DFT results

According to r²SCAN, titanium iridium germanide (TiIrGe) [P-62m] has a unit-cell volume of 137.4 Å³ and a number of formula units Z of 3. According to rev-vdW-DF2, As4S3 [R-3m] has a unit-cell volume (hexagonal axes, 42 atoms) of 888.5 Å³ and a volume per atom of 21.15 Å³. According to rVV10, MoWSe2Te2 [P-6m2] has a unit-cell volume (6 atoms) of 143.1 Å³. At the GGA-PBEsol level, SnGe2SiO8 [P3] shows a unit-cell volume of 221.3 Å³ and a number of atoms in the cell of 12. At the GGA-PBEsol level, seifertite (SiO2) shows a unit-cell volume of 92.50 Å³ and a number of formula units Z of 4. According to DFT-LDA, FeCu3 intermetallic [P4/mmm] has a unit-cell volume of 44.14 Å³ and a number of atoms in the cell of 4. At the r²SCAN level, cesium potassium rhodium oxide (Cs2K2RhO4) [C2/m] shows a unit-cell volume of 388.4 Å³ and a number of atoms in the cell of 18. At the PET-OMat-S (machine-learned potential) level, Pt5CuZn4 intermetallic [P4/mmm] shows a unit-cell volume (Z = 1) of 144.4 Å³.